First-principles data

r2SCAN+D4 run on Ge₂Se₃ (R-3m) finished: share of the heat-carrying phonons' scattering that is by four-phonon collisions at 300 K by the Boltzmann equation in r2SCAN = 6.0 %, free path beyond which half of the heat is carried at 300 K by the Boltzmann equation in r2SCAN = 9.1 nm